crystal & space group & case & method & remark & result \\
\hline
Fd-3m SrPd2(100) on P-42m AgIn5Se8(001) & - & - & r2SCAN+rVV10 & this method failed a lab check: work of separation & work of separation 1.56 J m-2 \\
IrMn & P4/mmm, #123 & (001) in-plane biaxial strain of +1% & PBEsol+SOC & - & total magnetic moment per atom 0.00 μB/atom \\
K3USb3Se8 & R-3m, #166 & - & r2SCAN+rVV10 shifted to the HSE06 gap & - & theoretical offset of the absorption onset above the band gap 0.73 eV; direct absorption onset at α = 10 μm⁻¹ 2.84 eV; direct absorption coefficient at 589 nm 0.28 per μm; photovoltaic efficiency limit of a 0.5 μm film from direct optical transitions 13.0 % \\
GeBiTe2Se & C2 & +1% biaxial strain in the (001) plane & r2SCAN+D3(BJ) & - & longest Ge–X distance (X = first-shell neighbor) 2.598 angstrom; perpendicular strain ε_⊥ along the (001) normal -0.857 % \\